Simulation summary

## tungsten hexachloride (#148)
r2SCAN+rVV10 results
energy spacing of the two uppermost valence bands: 0.01 eV

## Cs2TlMg2F7 (I4/mmm)
r2SCAN results
energy spacing of the two uppermost valence bands: 1.75 eV

## Na8OBr3Cl3 (R-3m)
r2SCAN+rVV10 results
energy spacing of the two uppermost valence bands: 0.00 eV

## Li2Ti2CoRhSn2 (#115)
r2SCAN results
energy spacing of the two uppermost valence bands: 0.06 eV

## KLaSe2 (#166)
r2SCAN+rVV10 results
energy spacing of the two uppermost valence bands: 0.00 eV

## ordered BeSnAs1.5P0.5 (#5)
r2SCAN results
energy spacing of the two uppermost valence bands: 0.01 eV

## C13H9IN2O6 (P-1)
r2SCAN+rVV10 results
energy spacing of the two uppermost valence bands: 0.17 eV

## Sr5(BO3)3Cl (#20)
r2SCAN results
energy spacing of the two uppermost valence bands: 0.01 eV

## C10H16Cl2Si2 (#14)
r2SCAN+rVV10 results
energy spacing of the two uppermost valence bands: 0.01 eV

## SmHoNCl3 (#12)
r2SCAN+rVV10 results
energy spacing of the two uppermost valence bands: 0.54 eV

## K2TbYTe4 (#10)
r2SCAN+rVV10 results
energy spacing of the two uppermost valence bands: 0.00 eV

## AgGaP2O7 (#14)
r2SCAN results
energy spacing of the two uppermost valence bands: 0.00 eV

## ErTmH2I4 (P-6m2)
r2SCAN+rVV10 results
energy spacing of the two uppermost valence bands: 0.25 eV

## SrHgGeSe4 (Ama2)
r2SCAN+rVV10 results
energy spacing of the two uppermost valence bands: 0.12 eV

## Cs2CdHfS4 (Fddd)
r2SCAN+rVV10 results
energy spacing of the two uppermost valence bands: 0.00 eV

## Li3OsH7 (#8)
r2SCAN results
energy spacing of the two uppermost valence bands: 0.06 eV

## C17H17BrO3 (#2)
r2SCAN+rVV10 results
energy spacing of the two uppermost valence bands: 0.07 eV

## Ba2HfO4 (#139)
r2SCAN results
energy spacing of the two uppermost valence bands: 0.23 eV

## (N2H5)(H2PO4) (#19)
r2SCAN+rVV10 results
energy spacing of the two uppermost valence bands: 0.00 eV

## BaYAuS3 (Cmcm)
r2SCAN results
energy spacing of the two uppermost valence bands: 0.04 eV

## Na2TlSn2Cl7 (#44)
r2SCAN+rVV10 results
energy spacing of the two uppermost valence bands: 0.26 eV

## LiYMo2O8 (P-1)
r2SCAN results
energy spacing of the two uppermost valence bands: 0.01 eV

## Rb2KInSb2 (#72)
r2SCAN+rVV10 results
energy spacing of the two uppermost valence bands: 0.01 eV

## C11H14N2O6S (#4)
r2SCAN+rVV10 results
energy spacing of the two uppermost valence bands: 0.00 eV